compound, symmetry, method, result
rhombohedral Mo₆ThAs₂Te₆, R3̄, DFT-r2SCAN, volume of the unit cell (hexagonal axes) 1068 Å³; number of formula units Z 3
monoclinic Cs₂PoSeS, Cc, DFT-r2SCAN, volume of the unit cell 770.6 Å³; number of formula units Z 4
NaH2N, P-421m, rVV10, volume of the unit cell (8 atoms) 78.07 Å³; volume per atom 9.759 Å³
cubic AlZnAgPd, P4̄3m, DFT-PBEsol, volume of the unit cell 234.7 Å³; number of atoms in the cell 16